r2SCAN+U gives Cs2CrF6 (Fm-3m) a cell volume (Z = 4) of 718.9 Å³ and a volume per atom of 19.97 Å³.
r2SCAN meta-GGA gives InPO4 (Pnma, orthorhombic) a cell volume (Z = 4) of 298.5 Å³.
r2SCAN+rVV10 gives Ca3MgTe4 (Cmmm) a cell volume of 487.8 Å³ and a number of formula units Z of 2.
r2SCAN meta-GGA predicts that Na2Al2O7B2 (P312, trigonal) has a cell volume (13 atoms) of 153.7 Å³ and a volume per atom of 11.82 Å³.
r2SCAN meta-GGA gives Os2Re2ZrY (P3m1, trigonal) a cell volume (Z = 2) of 211.4 Å³.
r2SCAN meta-GGA predicts that Sn3GaSr2 (Cm, monoclinic) has a cell volume (Z = 2) of 361.1 Å³.
DFT (PBEsol) gives In2Ru2YC (P4/mmm, tetragonal) a cell volume (6 atoms) of 103.5 Å³.
RPBE gives Ni2PtFe (Pmm2, orthorhombic) a cell volume of 154.2 Å³ and a number of atoms in the cell of 12.
PBE+D3(BJ) predicts that ZrSe3 (P2_1/m, monoclinic) has a cell volume (8 atoms) of 185.0 Å³ and a volume per atom of 23.13 Å³.
DFT (PBEsol) gives Mo2RhIr (Pmmm) a cell volume (4 atoms) of 57.60 Å³.
DFT-LDA gives PbSnCa4Te6 (C2/m, monoclinic) a cell volume (24 atoms) of 740.2 Å³.
r2SCAN meta-GGA gives Co4Si3 (P2_1, monoclinic) a cell volume (Z = 8) of 595.3 Å³ and a volume per atom of 10.63 Å³.
rev-vdW-DF2 predicts that Hf4SeS3Te4 (Cm) has a cell volume of 636.6 Å³ and a number of atoms in the cell of 24.
r2SCAN+D4 predicts that W3Se2S14 (P1, triclinic) has a cell volume (Z = 1) of 441.9 Å³.
r2SCANh predicts that Mg5SeS4 (R3m) has a cell volume (hexagonal axes) of 543.6 Å³ and a number of formula units Z of 3.
HSE06 hybrid DFT gives rhombohedral KNbO3 (R3m) a cell volume (hexagonal axes, 15 atoms) of 194.1 Å³ and a volume per atom of 12.94 Å³.
MACE-MPA-0 (machine-learned potential) predicts that Ni2PdGe (P4/mmm) has a cell volume of 50.80 Å³, a number of formula units Z of 1 and a volume per atom of 12.70 Å³.
DFT-LDA gives zinc-blende CdO a cell volume of 126.8 Å³ and a number of atoms in the cell of 8.
r2SCAN meta-GGA gives BaSr2IF5 (P4/nmm) a cell volume of 381.8 Å³ and a number of atoms in the cell of 18.
SevenNet-l3i5 (machine-learned potential) predicts that ordered RbBa0.5Sr0.5Sb (P-4m2, tetragonal) has a cell volume (6 atoms) of 293.1 Å³.
HSE06 hybrid DFT gives Ag2RaSiSe4 (I222, orthorhombic) a cell volume (16 atoms) of 440.7 Å³.
HSE06 hybrid DFT gives Zr2As (I4/mmm, tetragonal) a cell volume of 234.1 Å³ and a number of formula units Z of 4.
optB88-vdW gives cubic NiS2 a cell volume of 181.2 Å³ and a number of atoms in the cell of 12.
r2SCAN meta-GGA predicts that CoV (Pm-3m, cubic) has a cell volume (2 atoms) of 24.10 Å³.